DFT results

## MnCrF4 (P-1)
r2SCAN+U results
volume of the conventional unit cell (12 atoms): 156.2 Å³

## RbAgRuCl6 (C2, #5)
r2SCAN+rVV10 results
unit-cell volume (Z = 4): 985.7 Å³
volume per atom: 27.38 Å³

## Zn3WN4 (P63mc, #186)
r2SCAN results
unit cell volume (16 atoms): 194.7 Å³

## RbGaBr6 (P1, #1)
r2SCAN results
volume of the conventional unit cell (8 atoms): 315.0 Å³

## SnSiO3 (Cm, #8)
PBEsol results
conventional cell volume (20 atoms): 265.4 Å³

## Y3Co4B4N3 (I4/mmm, #139)
PBE results
volume of the conventional unit cell: 306.3 Å³
number of atoms in the cell: 28

## zinc-blende SiGe
revPBE results
cell volume: 182.9 Å³
number of formula units Z: 4

## Au4SeS (R-3m, #166)
PBEsol results
unit-cell volume (hexagonal axes): 658.2 Å³
number of formula units Z: 6
volume per atom: 18.28 Å³